Computed values

r2SCAN+rVV10 gives Cr3AlCd2S8 [No. 166] a cell volume V (hexagonal axes) of 807.4 Å³ and a number of atoms in the cell of 42.

r2SCAN+rVV10 predicts that SnSeS [No. 12] has a cell volume V of 300.8 Å³, a number of atoms in the cell of 12 and a volume per atom of 25.07 Å³.

DFT (PBEsol) predicts that SnMn2 [No. 189] has a cell volume V (9 atoms) of 141.8 Å³ and a volume per atom of 15.75 Å³.

DFT (PBEsol) predicts that SnPtPd7 [No. 42] has a cell volume V (36 atoms) of 542.1 Å³.